First-principles data

[r2SCAN] Cu2Th3S7 [P63]: volume per atom = 21 Å³/atom
[r2SCAN+SOC] K3AsO3S [#161]: SOC-corrected r2SCAN band gap = 3.92 eV